Computed values

Q: What does DFT-r2SCAN give for SrMgCu2 [P63/mmc]?
A: The shear modulus is 17.5 GPa, the modulus of elasticity is 46.2 GPa, the lateral contraction ratio ν is 0.32, the volumetric mass density is 4.32 g cm⁻³, the bulk modulus B is 40.6 GPa and the universal elastic anisotropy index is 0.55.

Q: What does DFT-r2SCAN give for the Sr-Au-Al compound SrAu<sub>8</sub>Al<sub>4</sub> [I4/mmm, no. 139]?
A: The shear modulus is 21.2 GPa, the modulus of elasticity is 59.8 GPa, the lateral contraction ratio ν is 0.41, the volumetric mass density is 12.6 g cm⁻³, the bulk modulus B is 110 GPa and the universal elastic anisotropy index is 3.7.

Q: What does DFT-r2SCAN give for Zr<sub>3</sub>CN<sub>2</sub> [Immm, no. 71]?
A: The shear modulus is 173 GPa, the modulus of elasticity is 423 GPa, the lateral contraction ratio ν is 0.22, the volumetric mass density is 7.00 g cm⁻³, the bulk modulus B is 251 GPa and the universal elastic anisotropy index is 0.08.

Q: What does DFT-r2SCAN give for Ba2CrN3 [P-1]?
A: The shear modulus is 35.5 GPa, the modulus of elasticity is 93.1 GPa, the lateral contraction ratio ν is 0.31, the volumetric mass density is 5.68 g cm⁻³, the bulk modulus B is 80.1 GPa and the universal elastic anisotropy index is 0.90.

Q: What does r2SCAN+rVV10 give for MgXe<sub>2</sub>F<sub>16</sub>As<sub>2</sub> [Pbam, no. 55]?
A: The shear modulus is 9.0 GPa, the modulus of elasticity is 22.6 GPa, the lateral contraction ratio ν is 0.26, the volumetric mass density is 3.70 g cm⁻³, the bulk modulus B is 13.8 GPa and the universal elastic anisotropy index is 1.3.

Task: estimate the DFT-r2SCAN result for Sc5Pd4In [P4/mmm].
Answer: shear modulus 39.1 GPa, modulus of elasticity 104 GPa, lateral contraction ratio ν 0.34, volumetric mass density 6.77 g cm⁻³, bulk modulus B 106 GPa and universal elastic anisotropy index 0.30

Task: estimate the DFT-r2SCAN result for the Gd-Pd-In compound GdPd<sub>2</sub>In [Fm-3m, no. 225].
Answer: shear modulus 27.0 GPa, modulus of elasticity 75.0 GPa, lateral contraction ratio ν 0.39, volumetric mass density 10.3 g cm⁻³, bulk modulus B 110 GPa and universal elastic anisotropy index 0.01

Q: What does r2SCAN+rVV10 give for potassium erbium chloride (K<sub>3</sub>ErCl<sub>6</sub>) [P2<sub>1</sub>/c, no. 14]?
A: The shear modulus is 9.0 GPa, the modulus of elasticity is 23.5 GPa, the lateral contraction ratio ν is 0.31, the volumetric mass density is 2.89 g cm⁻³, the bulk modulus B is 20.0 GPa and the universal elastic anisotropy index is 0.15.

Q: What does DFT-r2SCAN give for KAl9O14 [P21/c]?
A: The shear modulus is 88.5 GPa, the modulus of elasticity is 225 GPa, the lateral contraction ratio ν is 0.27, the volumetric mass density is 3.24 g cm⁻³, the bulk modulus B is 163 GPa and the universal elastic anisotropy index is 0.19.

Task: estimate the DFT-r2SCAN result for Zr3AsN [Cmcm].
Answer: shear modulus 95 GPa and modulus of elasticity 240 GPa

Task: estimate the DFT-r2SCAN result for Sc4Co2IrCu [R-3m].
Answer: shear modulus 59.3 GPa, modulus of elasticity 151 GPa, lateral contraction ratio ν 0.27, volumetric mass density 7.01 g cm⁻³, bulk modulus B 109 GPa and universal elastic anisotropy index 0.01

Q: What does DFT-r2SCAN give for potassium lithium gallium arsenide (K<sub>2</sub>LiGaAs<sub>2</sub>) [Cmce, no. 64]?
A: The shear modulus is 20 GPa and the modulus of elasticity is 48 GPa.

Q: What does DFT-r2SCAN give for HfZr2Ni9 [P4/mmm]?
A: The shear modulus is 79.3 GPa, the modulus of elasticity is 209 GPa, the lateral contraction ratio ν is 0.32, the volumetric mass density is 9.64 g cm⁻³, the bulk modulus B is 190 GPa and the universal elastic anisotropy index is 0.09.

Task: estimate the DFT-r2SCAN result for the Ta-Mn-Fe-Co compound TaMnFeCo [F-43m, no. 216].
Answer: shear modulus 87.7 GPa, modulus of elasticity 231 GPa, lateral contraction ratio ν 0.31, volumetric mass density 11.3 g cm⁻³, bulk modulus B 207 GPa and universal elastic anisotropy index 0.90

Q: What does DFT-r2SCAN give for gold oxide (AuO) [C2/c, no. 15]?
A: The shear modulus is 24.1 GPa, the modulus of elasticity is 65.5 GPa, the lateral contraction ratio ν is 0.36, the volumetric mass density is 11 g cm⁻³, the bulk modulus B is 54.3 GPa and the universal elastic anisotropy index is 5.5.

Q: What does r2SCAN+rVV10 give for La<sub>6</sub>AsS<sub>5</sub> [C2/m, no. 12]?
A: The shear modulus is 44.4 GPa, the modulus of elasticity is 113 GPa, the lateral contraction ratio ν is 0.28, the volumetric mass density is 5.70 g cm⁻³, the bulk modulus B is 84.2 GPa and the universal elastic anisotropy index is 2.0.

Q: What does DFT-r2SCAN give for KP [P212121]?
A: The shear modulus is 11 GPa and the modulus of elasticity is 28 GPa.

Task: estimate the DFT-r2SCAN result for Ba3Ir2O7 [I4/mmm].
Answer: shear modulus 61 GPa and modulus of elasticity 161 GPa

Q: What does DFT-r2SCAN give for the Li-Sr-Ni compound LiSr<sub>2</sub>Ni<sub>16</sub> [R3m, no. 160]?
A: The shear modulus is 73 GPa and the modulus of elasticity is 185 GPa.

Task: estimate the DFT-r2SCAN result for KEu2CuS6 [Fddd].
Answer: shear modulus 14.3 GPa, modulus of elasticity 36.1 GPa, lateral contraction ratio ν 0.27, volumetric mass density 4.12 g cm⁻³, bulk modulus B 25.3 GPa and universal elastic anisotropy index 1.5

Task: estimate the DFT-r2SCAN result for nickel lead germanide (Ni<sub>2</sub>PbGe) [Pbcm, no. 57].
Answer: shear modulus 44 GPa and modulus of elasticity 117 GPa

Q: What does r2SCAN+U give for MgCoZrP<sub>3</sub>O<sub>12</sub> [R3c, no. 161]?
A: The shear modulus is 42 GPa and the modulus of elasticity is 111 GPa.

Q: What does r2SCAN+rVV10 give for zirconium indium antimonide (ZrInSb) [P4/nmm, no. 129]?
A: The shear modulus is 38.4 GPa, the modulus of elasticity is 95.0 GPa, the lateral contraction ratio ν is 0.24, the volumetric mass density is 7.43 g cm⁻³, the bulk modulus B is 59.5 GPa and the universal elastic anisotropy index is 1.7.

Q: What does r2SCAN+rVV10 give for yttrium palladium bromide (Y<sub>6</sub>PdBr<sub>10</sub>) [P-1, no. 2]?
A: The shear modulus is 14.3 GPa, the modulus of elasticity is 35.3 GPa, the lateral contraction ratio ν is 0.24, the volumetric mass density is 4.57 g cm⁻³, the bulk modulus B is 21.6 GPa and the universal elastic anisotropy index is 1.1.

Task: estimate the r2SCAN+U result for barium holmium manganese oxide (Ba<sub>5</sub>Ho<sub>8</sub>Mn<sub>4</sub>O<sub>21</sub>) [I4/m, no. 87].
Answer: shear modulus 62.8 GPa, modulus of elasticity 162 GPa, lateral contraction ratio ν 0.29, volumetric mass density 7.80 g cm⁻³, bulk modulus B 127 GPa and universal elastic anisotropy index 0.41

Q: What does DFT-r2SCAN give for magnesium gallium nitride (Mg<sub>3</sub>GaN<sub>3</sub>) [P2/m, no. 10]?
A: The shear modulus is 80 GPa and the modulus of elasticity is 201 GPa.

Q: What does r2SCAN+rVV10 give for the Eu-Y compound Eu<sub>2</sub>Y [P6<sub>3</sub>/mmc, no. 194]?
A: The shear modulus is 16 GPa and the modulus of elasticity is 40 GPa.

Q: What does r2SCAN+rVV10 give for ScPSe<sub>3</sub>S [P-1, no. 2]?
A: The shear modulus is 14.1 GPa, the modulus of elasticity is 34.6 GPa, the lateral contraction ratio ν is 0.23, the volumetric mass density is 3.86 g cm⁻³, the bulk modulus B is 18.2 GPa and the universal elastic anisotropy index is 3.1.

Q: What does r2SCAN+rVV10 give for C<sub>13</sub>H<sub>22</sub>SSi<sub>2</sub> [P-1, no. 2]?
A: The shear modulus is 4.5 GPa, the modulus of elasticity is 11.3 GPa, the lateral contraction ratio ν is 0.26, the volumetric mass density is 1.14 g cm⁻³, the bulk modulus B is 7.4 GPa and the universal elastic anisotropy index is 2.5.

Task: estimate the DFT-r2SCAN result for calcium ruthenium iridium silicide (Ca<sub>2</sub>RuIr<sub>3</sub>Si<sub>4</sub>) [P-4m2, no. 115].
Answer: shear modulus 53.4 GPa, modulus of elasticity 144 GPa, lateral contraction ratio ν 0.35, volumetric mass density 8.62 g cm⁻³, bulk modulus B 160 GPa and universal elastic anisotropy index 0.13

Task: estimate the DFT-r2SCAN result for scandium titanium rhodium boride (Sc<sub>2</sub>TiRh<sub>5</sub>B<sub>2</sub>) [P4/mbm, no. 127].
Answer: shear modulus 107 GPa and modulus of elasticity 275 GPa

Q: What does DFT-r2SCAN give for chromium vanadium sulfide (Cr<sub>2</sub>VS<sub>4</sub>) [Cm, no. 8]?
A: The shear modulus is 55.8 GPa, the modulus of elasticity is 137 GPa, the lateral contraction ratio ν is 0.22, the volumetric mass density is 4.06 g cm⁻³, the bulk modulus B is 81.8 GPa and the universal elastic anisotropy index is 0.33.